[r2SCAN meta-GGA] AlCuGaSr in R3m, No. 160: field gradient Vzz (Sr) = -3.55 ×10²¹ V/m², field gradient's asymmetry (Sr) = 0.00, quadrupole coupling size (Sr) = 26.1 MHz, highest NQR line (Sr) = 4.36 MHz, field gradient Vzz (Cu) = 2.09 ×10²¹ V/m², field gradient's asymmetry (Cu) = 0.00
[r2SCAN+rVV10] amorphous Zr72Si28 oxide (remark: a learned potential made the glass; this method failed its lab check; its conductivities tend to be low): Allen-Feldman thermal conductivity at 300 K = 0.885 W/(m K), thermal diffusivity at 300 K = 0.384 mm²/s
[r2SCAN meta-GGA] CoMnTa2 in Fm-3m, No. 225: mean Bader charge (Ta) = 0.82 e, mean Bader charge (Mn) = -0.85 e, mean Bader charge (Co) = -0.79 e
[r2SCAN meta-GGA] AlAu2EuSi in P4/nmm, No. 129: plasma frequency = 3.61 eV, rms Fermi velocity = 4.44 ×10⁵ m/s, resistivity times mean free path = 18.3 ×10⁻¹⁶ Ω m², lowest plasma frequency = 3.60 eV, highest plasma frequency = 3.63 eV, resistivity times mean free path along best axis = 17.2 ×10⁻¹⁶ Ω m²